Calculated properties

the Ru/amorphous SiO2 interface was studied in r2SCAN with HSE06 band edges (remark: a learned potential made the glass; doubtful), where its p-SBH equals 4.824 eV.

the crystalline Cr/amorphous ZrO2 interface, interfacial oxygen 4.5 nm⁻² was studied in r2SCAN with HSE06 band edges (remark: a learned potential made the glass; doubtful), where its p-SBH equals 3.748 eV.

the GaSr/amorphous SiO2 interface was studied in r2SCAN with HSE06 band edges (remark: a learned potential made the glass; doubtful), where its p-SBH equals 6.37 eV.

Within r2SCAN with hybrid band edges, amorphous Ti0.6Ga0.4O1.8/GaN (remark: a learned potential made the glass) is found to have a valence band offset of the semiconductor with respect to the insulator of 0.965 eV.